Calculated properties

SrLaScO4 [I4mm, #107] by r2SCAN → volume 14.6 Å³ per atom